Calculated properties

Calculations on ZrCrSi (Pnma, no. 62) with r2SCAN meta-GGA yield a percent a-axis strain at 1% volumetric strain of 0.25, a percent change in lattice parameter b per 1% change in volume of 0.47 and a per cent change in c-axis length for a unit-cell volume change of 1 per cent of 0.27.